r2SCAN run on magnesium zinc telluride (Mg2ZnTe3) (Cc), (010) face finished: r²SCAN adsorption energy E_ads of molecularly adsorbed CH4 = -0.17 eV